Calculated properties

Q: What does r2SCAN meta-GGA give for the hexagonal Y2InN(10-10) surface in P63/mmc?
A: The work function φ is 3.13 eV.

Task: estimate the r2SCAN meta-GGA result for the orthorhombic Fe3Co(011) surface in Immm (terminated by a half layer of Fe, with Fe and Co beneath).
Answer: work function φ 3.98 eV

Q: What does r2SCAN meta-GGA give for the (001) surface of CoMn4O8 in C2/m (ending in 4 O over CoMn3)?
A: The work function φ is 6.88 eV.

Task: estimate the r2SCAN meta-GGA result for the tetragonal Mg2VRh5B2(110) surface in P4/mbm (terminated by a half layer of Rh, with B beneath).
Answer: work function φ 4.35 eV

Task: estimate the r2SCAN meta-GGA result for the Heusler Pd2TiIn(111) surface (Pd-terminated, with In beneath).
Answer: work function φ 3.97 eV

Q: What does r2SCAN meta-GGA give for the tetragonal TaNb2Si2(211) surface in P4/mbm?
A: The work function φ is 4.26 eV.

Task: estimate the r2SCAN meta-GGA result for the monoclinic Ag4OF2(100) surface in C2/m (terminated by a half layer of F, with 2 Ag beneath).
Answer: work function φ 6.71 eV

Task: estimate the DFT-LDA result for the orthorhombic Ni6GaAl5(010) surface in Cmmm (slab thickness = 6.1 Å).
Answer: work function φ 4.78 eV

Task: estimate the r²SCAN+D4 result for the (0001) surface of ScAl2C2 in P-3m1.
Answer: work function φ 3.18 eV

Task: estimate the r2SCAN meta-GGA result for the (001) surface of GdZnSn2 in P4/nmm (ending in Gd over Sn).
Answer: work function φ 2.84 eV

Q: What does r2SCAN meta-GGA give for the (001) surface of Ni3VTe2Se2 in Cmm2 (ending in half a plane of Ni over 2 Te)?
A: The work function φ is 4.42 eV.

Q: What does r2SCAN meta-GGA give for the C15 ZrZn2(311) surface?
A: The work function φ is 3.95 eV.

Task: estimate the r2SCAN meta-GGA result for the tetragonal CoPd2Pt(101) surface in P4mm (Co-terminated, with Pt beneath).
Answer: work function φ 4.79 eV

Q: What does r2SCAN meta-GGA give for the tetragonal YAg8(301) surface in I4/mmm?
A: The work function φ is 4.01 eV.

Q: What does r2SCAN meta-GGA give for the orthorhombic HfMoO4(100) surface in Cmmm?
A: The work function φ is 5.19 eV.

Q: What does DFT (PBEsol) give for the monoclinic CaPdGe(010) surface in P21/c (slab thickness = 11.4 Å)?
A: The work function φ is 3.54 eV.

Q: What does r2SCAN meta-GGA give for the tetragonal Ta11Ru6Hg2(001) surface in I4/mmm?
A: The work function φ is 3.87 eV.

Q: What does r2SCAN meta-GGA give for the orthorhombic LuCoC2(011) surface in Amm2 (terminated by a half layer of Lu, with C beneath)?
A: The work function φ is 2.73 eV.

Q: What does r²SCAN+rVV10 give for the tetragonal Sc4AuGa3(111) surface in P4/mmm?
A: The work function φ is 3.89 eV.

Q: What does HSEsol give for the (110) surface of MoRh3Zn2 in P4/mmm (8.0 Å film)?
A: The work function φ is 4.85 eV.

Task: estimate the DFT (PBEsol) result for the (110) surface of NbV4Fe5 in P4/mmm (4.0 Å film) (remark: doubtful).
Answer: work function φ 4.55 eV

Q: What does r2SCAN meta-GGA give for the orthorhombic V2Al5Ge5(010) surface in Cmcm (Al-terminated, with Ge and 2 Al beneath)?
A: The work function φ is 4.46 eV.

Q: What does r2SCAN meta-GGA give for the tetragonal Co2Ni3Cu(100) surface in P4/mmm (terminated by a half layer of Ni, with Co2Cu beneath)?
A: The work function φ is 4.36 eV.

Q: What does r2SCAN meta-GGA give for the tetragonal GdMn4Al8(110) surface in I4/mmm (terminated by 2 Al, with 2 Al and 2 Mn beneath)?
A: The work function φ is 4.10 eV.

Q: What does HISS give for the (11-20) surface of Bi2Sb2Te3 in R-3m (10.9 Å film)?
A: The work function φ is 4.63 eV.

Task: estimate the WC result for the trigonal Au3Ag3In2(11-20) surface in P3m1 (slab thickness = 5.9 Å).
Answer: work function φ 4.28 eV

Q: What does r²SCAN+rVV10 give for the cubic AcSb(100) surface in Fm-3m?
A: The work function φ is 3.81 eV.

Q: What does r2SCAN meta-GGA give for the cubic PtSnTe(210) surface in P213 (Sn-terminated, with Pt beneath)?
A: The work function φ is 4.47 eV.

Q: What does r²SCAN+rVV10 give for a (10-14)-oriented surface of pilsenite (Bi4Te3) in R-3m (terminated by a half layer of Te, with Bi beneath)?
A: The work function φ is 4.38 eV.

Q: What does r2SCAN meta-GGA give for the (100) surface of Ti7P4 in C2/m (ending in Ti over Ti and TiP)?
A: The work function φ is 3.40 eV.

Q: What does r2SCAN meta-GGA give for the tetragonal BaCu6As2(100) surface in P4/mmm (BaCu3-terminated, with Cu3As2 beneath)?
A: The work function φ is 3.17 eV.

Task: estimate the HSE12 result for the tetragonal MgPt5Pd2(100) surface in I4/mmm (slab thickness = 7.8 Å).
Answer: work function φ 5.04 eV